crystal & space group & method & result & experimental value \\
\hline
zinc-blende ZnS & F-43m, No. 216 & r2SCAN & isochoric heat capacity (50 K) 11.6 J/(mol K); isochoric heat capacity (100 K) 25.4 J/(mol K); isochoric heat capacity (200 K) 40.0 J/(mol K); isochoric heat capacity (298 K) 45.0 J/(mol K); isochoric heat capacity (600 K) 48.6 J/(mol K); isochoric heat capacity (1000 K) 49.4 J/(mol K) & heat capacity 46.1 J/(mol K) (zincblende, 300 K) \\
AgZnAl2 & C2/m, No. 12 & r2SCAN & energy above hull 43 meV/atom; cohesive energy 2.87 eV/atom; states at Fermi level 0.29 per eV per atom; unenhanced Sommerfeld coefficient 2.68 mJ/(mol K²); density 5.92 g/cm³ & - \\
zinc-blende InAs & F-43m & r2SCAN+rVV10, harmonic & ratio of the lowest phonon gap's upper edge to its lower (1 if there is no gap) by r2SCAN 1.08; zero-point energy by r2SCAN 27.3 meV per atom; vibrational entropy at 298 K by r2SCAN 76.8 J/(mol K) & standard entropy 75.7 J/(mol K) (single crystal, 298 K) \\
Pb3O4 & Pbam, No. 55 & r2SCAN & vibrational entropy (50 K) 34.3 J/(mol K); vibrational entropy (100 K) 79.1 J/(mol K); vibrational entropy (200 K) 154.0 J/(mol K); vibrational entropy (298 K) 210.7 J/(mol K); vibrational entropy (600 K) 323.4 J/(mol K); vibrational entropy (1000 K) 410.2 J/(mol K) & Pb3O4 (tetragonal, P42/mbc): standard entropy 211 J/(mol K) \\